Compound & Symmetry & Theory & Cohesive energy per atom [eV atom⁻¹] & N(E$_{F}$) [per eV per atom] & Band-structure Sommerfeld coefficient γ$_{band}$ [mJ/(mol K²)] & Mass density [g/cm3] \\
\hline
Sr2Rh4GeAs3 & P-4m2 & DFT-r2SCAN & 4.61 & 0.49 & 11.5 & 7.88 \\